Computed values

With GGA-PBEsol, we obtain for ordered BaS₀.₅Te₀.₅ (P4/nmm, #129) an average volume per atom of 40.7 Å³/atom.

With r²SCAN shifted to the HSE06 gap, we obtain for AgCrSe₂ (P3̄m1, #164) a calculated E_onset − E_g of 0.42 eV, a threshold energy for direct absorption of 10 per micrometer of 1.28 eV, a 589 nm absorption coefficient due to k-conserving transitions of 23 per μm and a maximum theoretical PV efficiency for a 0.5-micrometer-thick absorber (direct absorption only) of 13.9 %.